DFT results

formula  space group  method  remark  result
C14H12MnN2O6  P2_1/c  r2SCAN+rVV10  -  energy above the convex hull 212 meV per atom; energy of cohesion 5.16 eV per atom; ρ 1.72 g cm⁻³
Ba2PaS6Tl3  C2/m  r2SCAN+rVV10  -  energy above the convex hull 0.0 meV per atom; energy of cohesion 4.63 eV per atom; ρ 6.05 g cm⁻³; formation enthalpy with spin-orbit coupling -1.530 eV per atom
C9H13Cl2N3O4PtS  P-1  r2SCAN+rVV10  -  energy above the convex hull 392 meV per atom; energy of cohesion 4.41 eV per atom; ρ 2.36 g cm⁻³; formation enthalpy with spin-orbit coupling -0.249 eV per atom
AsHSe4Tl2  P1  r2SCAN+rVV10  -  energy above the convex hull 33 meV per atom; energy of cohesion 2.82 eV per atom; ρ 6.38 g cm⁻³; formation enthalpy with spin-orbit coupling -0.172 eV per atom
rhombohedral Lu6O12U  -  r2SCAN  -  energy above the convex hull 0.0 meV per atom; energy of cohesion 7.25 eV per atom; ρ 9.69 g cm⁻³; formation enthalpy with spin-orbit coupling -3.807 eV per atom
RbMnPaO5  Cc  r2SCAN+U  -  energy above the convex hull 203 meV per atom; ρ 5.49 g cm⁻³; formation enthalpy with spin-orbit coupling -2.665 eV per atom
C9H14N4O4  P2_1  r2SCAN+rVV10  -  energy above the convex hull 224 meV per atom; energy of cohesion 4.60 eV per atom; ρ 1.61 g cm⁻³
Ba2HgO2Se2Zn  P3m1  r2SCAN  -  energy above the convex hull 64 meV per atom; energy of cohesion 3.86 eV per atom; ρ 6.21 g cm⁻³; formation enthalpy with spin-orbit coupling -1.775 eV per atom
damaraite (ClHO3Pb3)  -  r2SCAN+rVV10  -  energy above the convex hull 0.0 meV per atom; energy of cohesion 4.00 eV per atom; ρ 7.82 g cm⁻³; formation enthalpy with spin-orbit coupling -1.219 eV per atom
K4BiTa3O12  Im-3m  r2SCAN  -  energy above the convex hull 20 meV per atom; energy of cohesion 5.68 eV per atom; ρ 6.99 g cm⁻³; formation enthalpy with spin-orbit coupling -2.472 eV per atom
PS2F  Pnna  r2SCAN+rVV10  -  energy above the convex hull 112 meV per atom; energy of cohesion 3.54 eV per atom; ρ 2.24 g cm⁻³
UAs2S6  P42/m  r2SCAN+rVV10  -  energy above the convex hull 136 meV per atom; energy of cohesion 3.98 eV per atom; ρ 4.02 g cm⁻³; formation enthalpy with spin-orbit coupling -0.597 eV per atom
Li3Sc2Se6Tm  C2/m  r2SCAN  4f levels left out  energy above the convex hull 3 meV per atom; ρ 4.91 g cm⁻³
Ba2Ge7Mg12  P-3  r2SCAN  -  energy above the convex hull 15 meV per atom; energy of cohesion 2.89 eV per atom; ρ 3.77 g cm⁻³
C14H8N6O2  P2_1/c  r2SCAN+rVV10  -  energy above the convex hull 385 meV per atom; energy of cohesion 5.29 eV per atom; ρ 1.66 g cm⁻³
CrF6Tc  C2/m  r2SCAN+U  -  energy above the convex hull 54 meV per atom; ρ 4.15 g cm⁻³